Calculated properties

With r²SCAN+rVV10, we obtain for Ba₆Ge₂NH (P2₁/c, #14) a size of the N NMR quadrupolar coupling CQ of 0.113 MHz, a highest NQR transition frequency for N of 0.101 MHz, a main component Vzz of the EFG tensor at H of 0.008 ×10²¹ V/m², a quadrupole asymmetry parameter for hydrogen of 0.61, a size of the H NMR quadrupolar coupling CQ of 0.0006 MHz and a highest NQR transition frequency for H of 0.0005 MHz. Calculations on NiY₆Se₃S₂ (C2/m, #12) with r2SCAN yield a size of the S NMR quadrupolar coupling CQ of 0.195 MHz and a highest NQR transition frequency for S of 0.111 MHz. Calculations on Al₂Zn₂ScLa (P3̄m1, #164) with r2SCAN yield a size of the Sc NMR quadrupolar coupling CQ of 7.92 MHz, a highest NQR transition frequency for Sc of 1.70 MHz, a main component Vzz of the EFG tensor at Zn of 4.31 ×10²¹ V/m², a quadrupole asymmetry parameter for zinc of 0.00, a size of the Zn NMR quadrupolar coupling CQ of 12.7 MHz and a highest NQR transition frequency for Zn of 3.81 MHz. Calculations on CrSbF₄ (Pmn2₁, #31) with r²SCAN+U yield a size of the Sb NMR quadrupolar coupling CQ of 1035 MHz and a highest NQR transition frequency for Sb of 303 MHz. With r2SCAN, we obtain for AlZn₂Mo (P4/mmm, #123) a size of the Zn NMR quadrupolar coupling CQ of 15.8 MHz, a highest NQR transition frequency for Zn of 4.74 MHz, a main component Vzz of the EFG tensor at Al of 2.79 ×10²¹ V/m², a quadrupole asymmetry parameter for aluminum of 0.00, a size of the Al NMR quadrupolar coupling CQ of 9.91 MHz and a highest NQR transition frequency for Al of 2.97 MHz. Calculations on Rh₂TiZr (Cmcm, #63) with r2SCAN yield a size of the Ti NMR quadrupolar coupling CQ of 11.1 MHz and a highest NQR transition frequency for Ti of 2.38 MHz. With r2SCAN, we obtain for Zn₃ZrMg (Cmcm, #63) a size of the Zr NMR quadrupolar coupling CQ of 51.7 MHz and a highest NQR transition frequency for Zr of 15.4 MHz. With r²SCAN+U, we obtain for Cu2MnCr3O8 (R-3m) a size of the Mn NMR quadrupolar coupling CQ of 14.6 MHz, a highest NQR transition frequency for Mn of 4.38 MHz, a main component Vzz of the EFG tensor at Cr of -2.24 ×10²¹ V/m², a quadrupole asymmetry parameter for chromium of 0.02, a size of the Cr NMR quadrupolar coupling CQ of 8.14 MHz and a highest NQR transition frequency for Cr of 4.07 MHz. With r2SCAN, we obtain for SrHfAs₂O₈ (P3̄, #147) a size of the Hf NMR quadrupolar coupling CQ of 1029 MHz, a highest NQR transition frequency for Hf of 221 MHz, a main component Vzz of the EFG tensor at As of -9.32 ×10²¹ V/m², a quadrupole asymmetry parameter for arsenic of 0.00, a size of the As NMR quadrupolar coupling CQ of 70.1 MHz and a highest NQR transition frequency for As of 35.0 MHz. Calculations on In₄GeSb₂Te (I4̄2m, #121) with r²SCAN+rVV10 yield a size of the Ge NMR quadrupolar coupling CQ of 4.91 MHz, a highest NQR transition frequency for Ge of 0.819 MHz, a main component Vzz of the EFG tensor at Sb of 1.38 ×10²¹ V/m², a quadrupole asymmetry parameter for antimony of 0.00, a size of the Sb NMR quadrupolar coupling CQ of 18.1 MHz and a highest NQR transition frequency for Sb of 5.42 MHz. Calculations on YCsGeBr₆ (P312, #149) with r²SCAN+rVV10 yield a size of the Br NMR quadrupolar coupling CQ of 91.7 MHz and a highest NQR transition frequency for Br of 50.6 MHz. With r2SCAN, we obtain for Na₂KPO₃S (Cm, #8) a size of the S NMR quadrupolar coupling CQ of 25.3 MHz and a highest NQR transition frequency for S of 12.7 MHz.